Formula & Space group & Functional & Result \\
\hline
Pd$_{3}$PtIn$_{4}$ & Im$\bar{3}$m & DFT-HSE06 & volume of the conventional unit cell 280.3 Å³; number of atoms in the cell 16; volume per atom 17.52 Å³ \\
Na2(HF2)F2 & P2/m & DFT-r2SCAN & unit cell volume (7 atoms) 90.93 Å³ \\
LaAuCu$_{4}$ & F$\bar{4}$3m & DFT-HSE06 & cell volume V (24 atoms) 389.6 Å³ \\
Al3PAsSb & Cm & DFT-PBE & cell volume 590.4 Å³; number of atoms in the cell 24 \\
CsPdO$_{6}$Br & P312 & DFT-PBEsol & conventional cell volume (Z = 1) 146.5 Å³ \\
Cd$_{3}$B$_{2}$Pb$_{3}$C$_{2}$ & P$\bar{6}$m2 & DFT-PBE & volume of the unit cell 200.4 Å³; number of formula units Z 1 \\
ZrPd$_{2}$Ga & Fm$\bar{3}$m & MS-B86bl & unit cell volume 262.1 Å³; number of formula units Z 4 \\
Pb$_{2}$CdSnSe$_{4}$ & P2/m & DFT-r2SCAN & cell volume V (8 atoms) 217.7 Å³; volume per atom 27.21 Å³ \\